Computed values

Pd4InSb3 (Imm2) by DFT-r2SCAN → D(E_F) with spin-orbit interaction 0.38 per eV per atom
HfCrRh14 (P4/mmm) by DFT-r2SCAN → D(E_F) with spin-orbit interaction 1.07 per eV per atom, cohesive energy with SOC 5.40 eV per atom
Ag3Au5 (P-1) by DFT-r2SCAN → D(E_F) with spin-orbit interaction 0.27 per eV per atom
ScHfPt2 (Cmcm) by DFT-r2SCAN → D(E_F) with spin-orbit interaction 0.48 per eV per atom, cohesive energy with SOC 6.31 eV per atom
Mg3HfIr4 (P4/mmm) by DFT-r2SCAN → D(E_F) with spin-orbit interaction 0.33 per eV per atom, cohesive energy with SOC 5.22 eV per atom
ZrPt12In3 (P4/mmm) by DFT-r2SCAN → D(E_F) with spin-orbit interaction 0.56 per eV per atom
CaRhIrSn2 (P4/nmm) by DFT-r2SCAN → D(E_F) with spin-orbit interaction 0.43 per eV per atom
MnAuZn4 (P6/mmm) by DFT-r2SCAN → D(E_F) with spin-orbit interaction 0.26 per eV per atom
SrHg3 (P63/mmc) by DFT-r2SCAN → D(E_F) with spin-orbit interaction 0.50 per eV per atom
ErTl3 (Pm-3m) by DFT-r2SCAN → D(E_F) with spin-orbit interaction 0.53 per eV per atom
Sc3PdPtIn3 (P-6) by DFT-r2SCAN → D(E_F) with spin-orbit interaction 0.52 per eV per atom
Rh9IrZn2 (P4/mmm) by DFT-r2SCAN → D(E_F) with spin-orbit interaction 1.02 per eV per atom, cohesive energy with SOC 4.83 eV per atom